r²SCAN gives amorphous Sb34In14S52 (remark: a learned potential made the glass) an εs of 26.066. r²SCAN predicts that Ba3Ir2Zn7 [I4/mmm] (remark: metallic, and in good metals electrons carry most of the heat) has a bulk/shear modulus ratio of 2.77, a speed of longitudinal sound waves of 3.31 km s⁻¹, a speed of sound (transverse waves) of 1.63 km s⁻¹, a mean sound velocity vm of 1.83 km s⁻¹, a Debye temperature θD of 183 K and a minimal lattice thermal conductivity (k_min) of 0.41 W m-1 K-1. HSE predicts that Ba2 Bi1 Ca1 O6 [R-3] has a computed energy gap for one spin direction of 4.15 eV. r²SCAN gives Y2ScCu3 [P4/mmm] an unscreened intraband plasma energy of 5.02 eV, a smallest principal value of unscreened ħω_p of 4.49 eV, a lowest bulk plasmon energy of 12.30 eV, a localised surface plasmon Q factor (−ε1/ε2) for 633 nm light of 0.47, a percentage of solar radiation absorbed by an opaque slab of 39 % and a luminous transmittance T_lum for a 10 nm thin film of 49 %. r2SCAN+rVV10 and r2SCAN predicts that diindium pentatelluride(I) (remark: signs depend on the cell's orientation) has a piezoelectric strain coefficient d11 of 59.3 pC/N, a piezoelectric strain coefficient d12 of -15.0 pC/N, a piezoelectric strain coefficient d13 of -19.6 pC/N, a piezoelectric strain coefficient d15 of -122 pC/N, a piezoelectric strain coefficient d24 of -7.0 pC/N and a piezoelectric strain coefficient d26 of -4.1 pC/N. r²SCAN gives N3 Nb1 Y1 Zr1 [P2_1/m] a wavelength of the dip in reflectivity of 490 nm and a R at the reflectance dip of 31 %. GGA-PBEsol gives Ni2 Si6 Ti1 [Immm] (+1% biaxial strain parallel to (010)) a DOS within ~0.2 eV of EF of 0.454 states/eV per atom, an E(ε) − E(0) of 1.462 meV per atom and a direction-averaged in-plane stress σip (positive for tension) of 1.645 GPa. optB86b-vdW gives a (100) slab of Nb1 Ru5 [Cmmm] (film thickness 7.6 Å) (remark: doubtful: it includes the strain energy of another functional's geometry) a surface energy σ of 3.32 J/m2.